DFT results

Zn2SnSiP4 [I-4], Si vacancy, in the growth that favours it most / r2SCAN with HSE06 band edges (remark: further charges may be stable) / midgap formation energy: 1.59 eV
NpPbLi2Cl8 [P-1] / r2SCAN+rVV10 / ΔE_hull: 47 meV per atom / crystal binding energy relative to isolated atoms: 3.76 eV/atom / density: 3.81 g/cc / ΔE_f with SOC: -1.915 eV/atom
Bi3PS3 [P21/m] / r2SCAN+rVV10 / mean Bader effective charge Q_B of Bi: 1.21 e / mean Bader effective charge Q_B of P: -0.94 e / mean Bader effective charge Q_B of S: -0.89 e
B4N2PAs [P3m1], at 3 GPa / HSE06 / lowest zone-centre optic mode frequency (negative when imaginary): 136.2 cm^-1